Calculated properties

Calculations on SiO2 (Pna21) with BKS (force field) (remark: doubtful: it relaxed to a cell whose proportions differ from the given one's by over 8%) yield a volume of the conventional unit cell (12 atoms) of 178.6 Å³.
With r2SCAN+U, we obtain for Fe6O5F7 (P1) a conventional cell volume (Z = 1) of 200.7 Å³.
With WC, we obtain for HfPt (P4/nmm) a unit cell volume of 73.53 Å³, a number of atoms in the cell of 4 and a volume per atom of 18.38 Å³.
Calculations on Ca5SrTe6 (C2/m) with optB86b-vdW yield a cell volume of 780.5 Å³ and a number of atoms in the cell of 24.